DFT results

r2SCAN meta-GGA run on cubic cesium sodium indium hydride Cs2NaInH6 (Fm-3m) finished: Vzz(Cs) = 0.00 ×10²¹ V/m², Vzz(Na) = 0.00 ×10²¹ V/m², Vzz(In) = 0.00 ×10²¹ V/m², Vzz(H) = 0.40 ×10²¹ V/m², asymmetry parameter η of the H EFG tensor = 0.00, H quadrupolar coupling magnitude = 0.028 MHz
HSE06 hybrid DFT run on monoclinic Ag2CdSnSeS3 (Cm) finished: calculated Eg = 1.1 eV
r2SCAN meta-GGA run on layered perovskite K2MgF4, at 300 K finished: frequency at 50% cumulative lattice thermal conductivity for 100 nm grains = 100 cm^-1, frequency at 90% cumulative lattice thermal conductivity for 100 nm grains = 377 cm^-1
HSE06 hybrid DFT run on rhombohedral Mg7Ge2Bi2 (R-3m) finished: calculated direct band gap = 1.03 eV, bandgap calculated with spin–orbit coupling (SOC) = 0.17 eV, crystal density = 4.54 g/cc, decomposition energy (negative if stable) = 3 meV atom⁻¹
GFN1-xTB (tight binding) run on cubic BAs, +1.12% shear strain between [110] and [001] finished: E_strain = 0.792 meV atom⁻¹, shearing stress = 1.724 GPa
r2SCAN meta-GGA run on SrCuAuSn2 (I-4m2) finished: Vzz(Sr) = 0.12 ×10²¹ V/m², asymmetry parameter η of the Sr EFG tensor = 0.00, Sr quadrupolar coupling magnitude = 0.918 MHz, maximum strontium nuclear quadrupole resonance (NQR) frequency = 0.153 MHz, Vzz(Cu) = -0.91 ×10²¹ V/m², asymmetry parameter η of the Cu EFG tensor = 0.00
r2SCAN+rVV10 shifted to the HSE06 gap run on triclinic Zn2(BO3)(OH)·H2O (P1) finished: n∞ = 1.55, ε_inf = 2.40, index of refraction at 589 nm = 1.56, birefringence Δn at long wavelengths = 0.073, Δn(589 nm) = 0.076, reciprocal dispersive power = 60
r2SCAN with HSE06 band edges run on RhF3 (R-3c), O on F's site, in the growth that favours it most finished: E_form at the VBM (q = 0) = 0.39 eV, E_form at the VBM (q = -1) = 2.97 eV
r2SCAN meta-GGA run on tetragonal VCr8 intermetallic (I4/mmm), (301) surface plane finished: specific surface energy = 2.7 J/m^2
r2SCAN meta-GGA run on Ra2HgSn (Amm2) finished: magnetization M = 0.0 μB/atom
DFT-LDA run on A15 Zr3Au, -3% biaxial strain in the (110) plane finished: mean density of states in a window of roughly ±0.2 eV centred on EF = 1.076 states/eV per atom
r2SCAN+rVV10 run on monoclinic YICl (C2/m) finished: electron affinity EEA of the free-standing monolayer = 3.49 eV, monolayer thickness between outermost atomic centers = 4.54 angstrom, single-layer strain on separation from the parent crystal = 0.0 %, layer-to-layer distance in the crystal = 7.08 angstrom, nearest atom-pair distance across the interlayer gap = 3.97 angstrom
r2SCAN meta-GGA run on PbAcO2F (P21/m) finished: hole effective mass along the a axis = 0.80 m_0, effective mass of holes in the b direction = 2.3 m_0, hole effective mass perpendicular to the ab plane = 4.6 m_0
r2SCAN meta-GGA run on Mg8AuGa2 (C2/m) finished: heat of formation = -0.2 eV/atom
r2SCAN meta-GGA run on Ca2PbO4 (Pbam), at 600 K finished: frequency at 50% cumulative lattice thermal conductivity for 100 nm grains = 91 cm^-1, frequency at 90% cumulative lattice thermal conductivity for 100 nm grains = 291 cm^-1
r2SCAN+U run on LaCu3Ni4O12 (Im-3) finished: nickel site moment = 1.18 μB, oxygen site moment = -0.08 μB